Computed values

Ti$_5$Ga (space group Cmmm), uniaxial strain ∥ [001]: +2%
functional: DFT-LDA
electronic DOS in a window of about ±0.2 eV centered on the Fermi energy: 1.340 states/eV per atom

CsScCuF$_6$ (space group P312)
functional: DFT (r2SCAN)
electronic DOS in a window of about ±0.2 eV centered on the Fermi energy: 0.616 states/eV per atom
spin polarisation in the vicinity of the Fermi level: -100 %
maximum local spin moment: 0.781 μB

γ′-Pt$_3$Al, -0.8% isotropic strain within the (110) plane
functional: DFT (r2SCAN)
electronic DOS in a window of about ±0.2 eV centered on the Fermi energy: 0.641 states/eV per atom
average v$_F$: 4.027 10⁵ m/s
strain energy per atom: 2.510 meV/atom
mean in-plane stress σ$_∥$ (positive = tensile): -3.431 GPa

AgAuS$_2$ (space group C2/m), +2.25% isotropic strain within the (010) plane
functional: rev-vdW-DF2
electronic DOS in a window of about ±0.2 eV centered on the Fermi energy: 0.106 states/eV per atom
strain energy per atom: 3.642 meV/atom
mean in-plane stress σ$_∥$ (positive = tensile): 1.303 GPa